First-principles data

According to r²SCAN, rhombohedral C3S (R3m) has a maximum clamped-ion Pockels coefficient of 0.24 pm/V.